DFT results

With HSE06, we obtain for an aluminum atom occupying a magnesium lattice site in BaMgO2 in Cmcm an E(1+/0) - E_VBM of 4.65 eV and an E_CBM - E(1+/0) of 0.03 eV.

With HSE06, we obtain for an oxygen atom occupying a nitrogen lattice site in gamma-germanium nitride (remark: further charges may be stable) an E(1+/1-) - E_VBM of 3.38 eV and an E_CBM - E(1+/1-) of 0.06 eV.

With DD-RSH-CAM, we obtain for the hydrogen interstitial in ordered In0.5Al0.5P in P-4m2 an E(1+/1-) - E_VBM of 1.39 eV and an E_CBM - E(1+/1-) of 0.99 eV.

With HSE06, we obtain for antisite sulfur on the boron sublattice in SrB2S4 in P21/c (reduced coordinates (0.27, 0.73, 0.82), position 4e) (remark: further charges may be stable) an E(0/1-) - E_VBM of 1.28 eV, an E_CBM - E(0/1-) of 2.55 eV, an E(1-/3-) - E_VBM of 2.25 eV and an E_CBM - E(1-/3-) of 1.58 eV.

With r2SCAN+rVV10 with HSE06 band edges, we obtain for the tellurium self-interstitial in ordered Hg0.5Cd0.5Te in P3m1 an E(2+/1+) - E_VBM of 0.06 eV, an E_CBM - E(2+/1+) of 0.55 eV, an E(1+/0) - E_VBM of 0.33 eV and an E_CBM - E(1+/0) of 0.28 eV.

With r2SCAN, we obtain for S on O's site next to W on Hf's site in monoclinic HfO2 in P21/c (remark: a level of S_O–W_Hf may be missing) an E(4+/2+) - E_VBM of 0.71 eV, an E(2+/1+) - E_VBM of 2.20 eV, an E(1+/0) - E_VBM of 2.55 eV and an E(0/1-) - E_VBM of 3.80 eV.

Calculations on a vacant oxygen site in layered lithium niobite with HSE06 yield an E(0/1-) - E_VBM of 1.74 eV, an E_CBM - E(0/1-) of 0.67 eV and an E(1-/2-) - E_VBM of 2.31 eV.

With r2SCAN with HSE06 band edges, we obtain for the selenium self-interstitial in lanthanum oxyselenide in P-3m1 an E(0/1-) - E_VBM of 1.37 eV, an E_CBM - E(0/1-) of 2.02 eV, an E(1-/2-) - E_VBM of 1.37 eV and an E_CBM - E(1-/2-) of 2.01 eV.

With r2SCAN with HSE06 band edges, we obtain for an aluminum atom occupying a tin lattice site in TiSn7O16 in Immm (4i position, fractional coordinates 0, 0, 0.25) an E(0/1-) - E_VBM of 0.78 eV and an E_CBM - E(0/1-) of 2.61 eV.

Calculations on the silver interstitial in non-crystalline Si33.33O66.67 (at.%) (site-averaged) with HSE06 (remark: this method failed its lab check; a learned potential made the glass; HSE06 spreads holes too much in silica; often metastable) yield an E(2+/1+) - E_VBM of -0.72 eV and an E_CBM - E(2+/1+) of 8.21 eV.

Calculations on N vacancy in Hf3O3N2 in Cm (site 2a at 0.16 0 0.51) with r2SCAN with HSE06 band edges (remark: further charges may be stable) yield an E(3+/2+) - E_VBM of 1.59 eV, an E_CBM - E(3+/2+) of 2.83 eV, an E(2+/1+) - E_VBM of 2.12 eV, an E_CBM - E(2+/1+) of 2.31 eV, an E(1+/0) - E_VBM of 3.85 eV and an E_CBM - E(1+/0) of 0.57 eV.

With HSE06, we obtain for a chlorine atom occupying an oxygen lattice site in cubic perovskite barium zirconate (remark: further charges may be stable) an E(1+/0) - E_VBM of 4.69 eV and an E_CBM - E(1+/0) of 0.00 eV.

With HSE06, we obtain for Mg on Cu's site in HoCuS2 in Pnma (remark: 4f levels left out) an E(1+/0) - E_VBM of 2.58 eV and an E_CBM - E(1+/0) of 0.05 eV.

Calculations on a nickel atom occupying a silicon lattice site in 3C-silicon carbide in F-43m with r2SCAN with HSE06 band edges yield an E(2+/1+) - E_VBM of 0.47 eV, an E_CBM - E(2+/1+) of 1.76 eV, an E(1+/0) - E_VBM of 0.91 eV, an E_CBM - E(1+/0) of 1.32 eV, an E(0/1-) - E_VBM of 1.35 eV and an E_CBM - E(0/1-) of 0.88 eV.

Calculations on a pair made of a beryllium atom occupying a boron lattice site and a magnesium atom occupying a boron lattice site in hexagonal boron nitride with PBE0 (remark: Be_B–Mg_B(+2) can rearrange into a lower defect; the host may rearrange around Be_B–Mg_B(+1)) yield an E(2+/1+) - E_VBM of 0.61 eV.

Calculations on As vacancy in BeSiAsP in Cc with DD-RSH-CAM yield an E(1+/0) - E_VBM of 0.88 eV, an E_CBM - E(1+/0) of 0.88 eV, an E(0/1-) - E_VBM of 1.51 eV and an E_CBM - E(0/1-) of 0.25 eV.